Computed values

According to r2SCAN+U, V₃Sc₂O₈ (P1̄) has a mean Bader charge (Sc) of 2.12 e, a mean Bader charge (V) of 2.02 e and a mean Bader charge (O) of -1.29 e.
At the r2SCAN level, GaCu₃Ca₄ (Pmm2) shows a states at the Fermi level per eV per atom of its element (Ca 3d) of 0.50, a states at the Fermi level per eV per atom of its element (Cu 3d) of 0.068, a states at the Fermi level per eV per atom of its element (Ga 4s) of 0.030 and a states at the Fermi level per eV per atom of its element (Ga 4p) of 0.89.
At the r2SCAN level, Na2PdF4 (P21/c) (at 300 K) shows a frequency below which heat is carried (50%) of 43 cm-1 and a frequency below which heat is carried (90%) of 145 cm-1.
According to r2SCAN, amorphous Zr0.7Si0.3O2 on Si (remark: a learned potential made the glass; this method failed its lab check) has an insulator density of 4.330 g/cm³ and an insulator's optical permittivity of 3.728.
According to HSE06, InB₃As₂SbP (Pm) has a lowest optical phonon at the zone centre (negative if imaginary) of 65.89 cm⁻¹.
At the r2SCAN+rVV10 level, R3̄m Y₂C(101̄4) on P4̄3m Cu₃VS₄(100) shows a shortest distance across of 2.81 Å and an interface dipole of -2.03 eV.
At the HSE06 + SOC level, the Al₀.₅₆₂₅Ga₀.₄₃₇₅N/In₀.₂₅Al₀.₇₅N interface grown on GaN(0001) shows an electron barrier from the first layer into the second of -0.553 eV, a calculated first layer's gap of 4.22 eV and a calculated second layer's gap of 3.57 eV.
According to r2SCAN, CuAuCaSi₂ (I4̄m2) has a volume of 17.4 Å³/atom.
According to r2SCAN, Al₆NiLa₂Si₄ (R3̄m) has a mean interband ε2 from 800 to 2500 nm of 20.
At the r2SCAN level, ordered CuGa₀.₅Al₀.₅S₂ (I4̄) shows a rms displacement along one axis at 0 K (Cu) of 0.052 Å, a rms displacement along one axis at 0 K (Ga) of 0.043 Å, a rms displacement along one axis at 0 K (Al) of 0.051 Å and a rms displacement along one axis at 0 K (S) of 0.049 Å.
According to r2SCAN, Zn₃Au₄Ag₂ (C2/m) has a mean Bader charge (Ag) of 0.08 e, a mean Bader charge (Au) of -0.45 e and a mean Bader charge (Zn) of 0.55 e.
According to r2SCAN, AlZn₃Nb₁₂ (Pmmm) has a unscreened plasma energy of free electrons of 3.75 eV, a least unscreened plasma energy over polarisations of 3.60 eV, a lowest plasmon of 18.96 eV, a plasmonic quality −ε1/ε2 at 633 nm of 0.25, a sunlight absorbed by an opaque piece of 34 % and a daylight through a 10 nm film of 19 %.
According to r2SCAN+rVV10, HfZnBa₂S₅ (Cmc2₁) (at 600 K) has a lattice thermal conductivity of 0.95 W/(m K), an isotopically pure lattice thermal conductivity of 0.95 W/(m K), a lattice thermal conductivity in 100 nm grains of 0.80 W/(m K), a lattice thermal diffusivity of 0.58 mm²/s, an isochoric heat capacity of 1.65 MJ/(m³ K) and a heat capacity weighted anharmonic linewidth percent of frequency of 7.1.
According to r2SCAN, NbVCrFe (F-43m) has a reflectance (450 nm) of 52 %, a reflectance (550 nm) of 56 %, a reflectance (633 nm) of 58 % and a reflectance (650 nm) of 58 %.
At the r2SCAN level, a neutral O vacancy (V_O) in ordered Hf₀.₅Zr₀.₅O₂ (Cmmm) (site 4j at 0 0.19 0.5, O-rich) shows a unrelaxed formation energy of 7.29 eV and a change of net moment of 0.0 μB.
According to r2SCAN, Sr₁₃Ba₂ (P1̄) has a shear modulus of 5.8 GPa, a Young's modulus of 14.8 GPa, a Poisson ratio of 0.28, a density of 2.76 g/cm³, a hydrostatic bulk modulus of 11.0 GPa and a universal anisotropy index of 6.0.
At the r2SCAN level, Mo3NiRh4 (I4/mmm) shows a bulk modulus of 281 GPa.
At the r2SCAN+rVV10 level, C₆H₁₄Cl₂MnN₂O₄ (P2₁) shows a Curie Weiss temperature of -1.4 K.
According to r2SCAN+rVV10, the (101̄) surface of SnBa₂Te₂S₂ (P2₁/m) (top layer Ba, then Te, from the bulk band edges) has a surface ionization energy of 4.26 eV.
At the r2SCAN+rVV10 level, Fm3̄m Ag(110) on P1̄ Te₃SeO₈(001) shows a shortest distance across of 2.41 Å and an interface dipole of 0.640 eV.
At the r2SCAN level, the (011) surface of ZrTi2O6 (P1) shows a surface energy of 1.19 J/m2.
At the r2SCAN+rVV10 level, P6̄m2 MoP(0001) on P6₃/mmc Sm(0001) shows a work of separation of 3.80 J/m², a shortest distance across of 2.67 Å and a contact potential of 2.50 eV.
According to r2SCAN, In₄IrNiY₂ (Amm2) has an elastic constant (C44) of 33.3 GPa, an elastic constant (C55) of 53.9 GPa and an elastic constant (C66) of 80.1 GPa.
At the r2SCAN level, RhN₃O₆ (R3) shows a calculated band gap of 2.54 eV.